1. monoclinic Co$_3$Ti(PO$_4$)$_4$ [No. 6]: r²SCAN+U O 2p orbital occupancy per atom 5.0, occupied O 2p band center relative to the valence band maximum -3.82 eV
2. monoclinic Li$_2$NiO$_3$ [No. 12]: r²SCAN+U C46 -2.5 GPa
3. LiNbO3-type ZnSnO$_3$, point defect Ta$_{Zn}$, 1 out of 8: BEEF-vdW (remark: doubtful: it includes the strain energy of another functional's geometry) substitution energy -1.30 eV
4. ZrNb2Al2 [P4/mbm]: r²SCAN magnitude of the Nb quadrupole coupling constant 57.3 MHz, highest zero-field quadrupole resonance frequency of the Nb nuclei 9.45 MHz, aluminum electric field gradient (V$_{zz}$) 0.94 ×10²¹ V/m², EFG asymmetry parameter η at the Al site 0.23, magnitude of the Al quadrupole coupling constant 3.32 MHz, highest zero-field quadrupole resonance frequency of the Al nuclei 0.985 MHz
5. KGaO2 [Pbca]: derived from HSE06, and from the study of self-trapping (r²SCAN, with the carrier's self-interaction removed), with any spin-orbit correction computed conduction band minimum relative to the small hole polaron level, with any spin-orbit correction to E$_g$ 2.96 eV
6. tetragonal Cu$_3$Ag$_4$ [No. 139]: r²SCAN plasma energy 8.52 eV, RMS Fermi velocity 12.2 ×10⁵ m/s, ρλ 8.49 ×10⁻¹⁶ Ω m², minimum plasma frequency 8.49 eV, highest plasma frequency ω$_p$ in any direction 8.53 eV, best-axis ρλ 8.19 ×10⁻¹⁶ Ω m²
7. C7H12INO [P-1]: r²SCAN r²SCAN bandgap excluding SOC 3.64 eV
8. CoPtCrO6 [C2/c]: r²SCAN+U Co-3d N(E$_F$) per eV per Co atom 0.19, Pt-5d N(E$_F$) per eV per Pt atom 0.23, Cr-3d N(E$_F$) per eV per Cr atom 0.35, O-2p N(E$_F$) per eV per O atom 0.17
9. Sn4C2AsSe [P-6m2]: HSE computed band gap E$_g$ 0.00 eV
10. Sc5Zr3 [Pmn21]: r²SCAN Sc 3d orbital occupancy per atom 1.8, Sc 3d-band center vs. E$_F$ (occupied states) -0.93 eV, Zr 4d orbital occupancy per atom 3.2, Zr 4d-band center vs. E$_F$ (occupied states) -1.12 eV
11. rhombohedral MoS$_2$ (0001)/orthorhombic LaGaO$_3$ (110) interface: r²SCAN+rVV10 with HSE06 band edges barrier height for holes going from MoS$_2$ to LaGaO$_3$ 1.41 eV, barrier height for electrons going from LaGaO$_3$ to MoS$_2$ -2.69 eV
12. tetragonal MgZr$_3$Ru$_2$ [No. 123]: r²SCAN magnitude of the Ru quadrupole coupling constant 29.3 MHz, highest zero-field quadrupole resonance frequency of the Ru nuclei 8.80 MHz
13. orthorhombic HoOsB$_4$ [No. 55]: r²SCAN imaginary part of the dielectric constant due to interband transitions at 0.5 eV 34, imaginary part of the dielectric constant due to interband transitions at 0.75 eV 23, imaginary part of the dielectric constant due to interband transitions at 1 eV 18, imaginary part of the dielectric constant due to interband transitions at 1.25 eV 17, imaginary part of the dielectric constant due to interband transitions at 1.5 eV 14, imaginary part of the dielectric constant due to interband transitions at 2 eV 11
14. monoclinic Cs$_2$NiRhS$_4$ [No. 10], superlattice with 1/1 periodicity: r²SCAN DOS within ~0.4 eV of E$_F$ 0.266 states/eV per atom, spin polarization P close to the Fermi level 84.71 %, highest spin moment of any atom 0.977 μB
15. cubic TiTe$_3$O$_8$ [No. 206]: r²SCAN ΔE$_{hull}$ 0.0 meV/atom, atomisation energy per atom 4.50 eV/atom, ρ$_{calc}$ 5.48 g/cm^3, heat of formation with spin-orbit effects included -1.631 eV/atom [experiment: density = 5.57 g/cm³ (winstanleyite, measured specific gravity)]
16. rhombohedral CaCd$_3$(CO$_3$)$_4$ [No. 155]: HSE computed band gap E$_g$ 5.06 eV
17. tetragonal AuAsO$_4$ [No. 82]: r²SCAN C16 -7.4 GPa
18. monoclinic La$_3$Au$_2$Sn$_4$ [No. 12]: r²SCAN minimum Au–Sn interatomic distance 2.69 angstrom, minimum La–Au interatomic distance 3.14 angstrom
19. hexagonal Ti$_3$Rh$_2$Au$_3$ [No. 189]: r²SCAN ρλ along the worst axis 18.1 ×10⁻¹⁶ Ω m²
20. orthorhombic TiP$_2$S$_6$ (100) on kesterite Cu$_2$ZnSnS$_4$ (100): r²SCAN+rVV10 smallest cross-interface atomic separation 2.19 angstrom
21. Hg2CdS3 [Cc], electrons: r²SCAN with spin–orbit coupling (remark: The undoped crystal's own electrons and holes change the coefficient by 10 μV/K or more up to 10¹⁸ per cm³ at 600 K and up to 10¹⁸ at 900 K, and the second set's often at heavier doping and lower temperature too. Those values hang on the gap, and on giving electrons and holes the same relaxation time. r2SCAN usually makes a gap too narrow. HSE06 gives these bands a gap of 0.94 eV) Seebeck coefficient α for a doping density of 1e+18/cm³ at 600 K -213 uV/K, Seebeck coefficient α for a doping density of 1e+19/cm³ at 600 K -100 uV/K
22. Ba2HoSbO6 [Fm-3m], 121Sb Mössbauer spectrum: r²SCAN isomer shift at Sb nuclei (InSb standard) 8.42 mm/s, antimony nuclear quadrupole coupling e²Qq 0.00 mm/s
23. monoclinic BaAg$_2$SiSe$_2$S$_2$ [No. 5]: r²SCAN and r²SCAN+rVV10 largest linear electro-optic coefficient 3.03 pm/V, largest EO figure of merit n³r 45.0 pm/V, maximum electro-optic figure of merit n³r/ε (ε along the field) 4.11 pm/V
24. orthorhombic LaIn$_2$Bi$_3$ [No. 65]: r²SCAN+rVV10 lanthanum electric field gradient (V$_{zz}$) -3.36 ×10²¹ V/m², EFG asymmetry parameter η at the La site 0.38, magnitude of the La quadrupole coupling constant 16.7 MHz, highest zero-field quadrupole resonance frequency of the La nuclei 3.53 MHz
25. trigonal NaSrCuF$_6$ [No. 149]: r²SCAN ΔE$_{hull}$ 4 meV/atom, atomisation energy per atom 4.18 eV/atom, ρ$_{calc}$ 3.69 g/cm^3
26. tetragonal SrZnPF [No. 129], point defect V$_{F}$: DD-RSH-CAM (+1/0) donor level above the valence band 2.23 eV, (+1/0) donor level below the conduction band 0.02 eV
27. cubic Cs$_2$NaYbCl$_6$ [No. 225]: SevenNet-0 (machine-learned potential) V/N 32.7 A^3/atom
28. tetragonal AgCuAl$_2$Te$_4$ [No. 121], point defect Sr$_{Ag}$: DD-RSH-CAM (+1/0) donor level above the valence band 1.78 eV, (+1/0) donor level below the conduction band 0.02 eV
29. jadeite (NaAlSi2O6) [C2/c]: r²SCAN modulus of rigidity 88.4 GPa, elastic modulus (E) 219 GPa, Poisson's ratio 0.24, ρ$_{calc}$ 3.34 g/cm^3, hydrostatic bulk modulus 137 GPa, Ranganathan–Ostoja-Starzewski anisotropy index 0.27 [experiment: shear modulus = 85 GPa (jadeite, single crystal, 298 K, isotropic average), density = 3.341 g/cm³ (jadeite (clinopyroxene), X-ray density), bulk modulus = 141.7 GPa (clinopyroxene, 300 K, isothermal)]
30. tetragonal YSc$_3$Zn$_4$ [No. 123]: r²SCAN C$_{abs}$/V of a small sphere in water (400–700 nm) 17 μm²/μm³, C$_{abs}$/V of a small sphere in water (700–1350 nm) 6.5 μm²/μm³
31. monoclinic V$_2$AlO$_6$ [No. 12]: optPBE-vdW DOS within ~0.2 eV of E$_F$ 0.393 states/eV per atom, spin polarization P close to the Fermi level 84.58 %, highest spin moment of any atom 0.489 μB
32. La4SeS3O4 [Cm], at 6 GPa: LAK (remark: doubtful) hole effective mass (harmonic mean over directions) 0.906 mₑ